LaAlO3 in R-3c, Pt migration by the interstitial mechanism, rhombohedral, charge +2 / HSE06 hybrid DFT / migration barrier (in all three dimensions) 3.93 eV
trigonal Ag2Au4Zn9 in P-3m1, No. 164 / r2SCAN meta-GGA / mean Bader basin volume (Ag) 16.8 Å³ / mean Bader basin volume (Au) 21.1 Å³ / mean Bader basin volume (Zn) 13.0 Å³
tetragonal Hf5In4Al in P4/mmm, No. 123 / HSE12s+SOC / computed band gap 0.00 eV
monoclinic K3PuO4(OH)2·2H2O in P21/c, No. 14 / r2SCAN meta-GGA / bulk modulus 34 GPa
tetragonal Nb4VW5 in P4/mmm, No. 123 / r2SCAN meta-GGA / interband ε2 (3 eV) 20 / interband ε2 (5 eV) 25
rhombohedral CaCdSbI in R-3m, No. 166 / r2SCAN+rVV10 shifted to the HSE06 gap / refractive index at long wavelengths 2.79 / electronic permittivity 7.77 / refractive index at 589 nm 3.26 / birefringence at long wavelengths 0.122 / birefringence at 589 nm 0.302 / onset of direct absorption at 1 per μm 1.92 eV
YMg2Rh in Cmcm / r2SCAN meta-GGA / unscreened plasma energy of free electrons 3.97 eV / least unscreened plasma energy over polarisations 3.50 eV / lowest plasmon 11.69 eV / plasmonic quality −ε1/ε2 at 633 nm 0.21 / sunlight absorbed by an opaque piece 38 % / daylight through a 10 nm film 30 %
orthorhombic Sc5In6 in Immm, No. 71 / r2SCAN meta-GGA / net moment 0.11 μB per atom
tetragonal Nb8Mo6O7 in P4/mmm, No. 123 / HSEsol / density 8.66 g/cm³ / energy above competing phases 55 meV/atom
cubic Ba6Sr2RhAu in Fm-3m, No. 225 / r2SCAN meta-GGA / mean interband ε2 from 800 to 2500 nm 25
a-Ta28.57O71.43 (at.%), Ta-site Yb / HSE06 hybrid DFT (remark: this method missed its lab check; a learned potential made the glass; often inside a band) / standard deviation over sites of the vertical level above valence band (charge 0 to -1) 0.17 eV
Cu3Au2Ge in Cmmm / r2SCAN meta-GGA / energy of formation 0.03 eV per atom
tetragonal LiYPtGe2 in I-4m2, No. 119 / r2SCAN meta-GGA / interband ε2 (0.5 eV) 17 / interband ε2 (0.75 eV) 34 / interband ε2 (1 eV) 39 / interband ε2 (1.25 eV) 22 / interband ε2 (1.5 eV) 14 / interband ε2 (2 eV) 14
monoclinic Cu3RhF9 in Cc, No. 9 / r2SCAN meta-GGA / net moment 0.00 μB per atom
ferroelectric orthorhombic HfO2(100) covered by Zr(10-10) / r2SCAN+rVV10 / shortest distance across 2.06 Å / interface dipole -0.44 eV
orthorhombic La2Zn4AlGa3 in C222, No. 21 / PET-OMat-S (machine-learned potential) / lowest optical phonon at the zone centre (negative if imaginary) 61.77 cm⁻¹
tetragonal NaLuZn2F8 in I422, No. 97 / r2SCAN meta-GGA / distance to the next valence band 0.23 eV
trigonal Ba3Bi2MgO9 in P-3m1, No. 164 / r2SCAN meta-GGA / permittivity at 633 nm (ε1) 4.9 / permittivity at 633 nm (ε2) 1.8
C14H11ClN2O in P-1 / r2SCAN+rVV10 / nearest neighbours (H–O) 1.00 Å / nearest neighbours (H–N) 1.01 Å / nearest neighbours (C–H) 1.08 Å / nearest neighbours (C–N) 1.31 Å / nearest neighbours (C–C) 1.38 Å / nearest neighbours (C–O) 1.42 Å
Si3As4 in P-43m / r2SCAN+rVV10 / volume 21.4 Å³ per atom
orthorhombic LaMn2CmO6 in Pmc21, No. 26 / r2SCAN+U / quadrupole coupling size (Mn) 6.01 MHz / highest NQR line (Mn) 1.78 MHz
Ho3InN in Pm-3m / r2SCAN meta-GGA / nearest neighbours (Ho–N) 2.38 Å / nearest neighbours (Ho–In) 3.37 Å
orthorhombic NbCoB in Cmcm, No. 63 / r2SCAN meta-GGA / largest atomic moment 1.49 μB / magnetisation 0.45 T / size of the spin polarisation at Fermi level 53 % / lead of parallel spins over the best other order 11 meV per magnetic atom
orthorhombic TiS3 in Cmcm, No. 63, (010) plane strained biaxially by -1.5% / PET-MAD-S 1.6+D3(BJ) (machine-learned potential) / lowest optical phonon at the zone centre (negative if imaginary) 66.17 cm⁻¹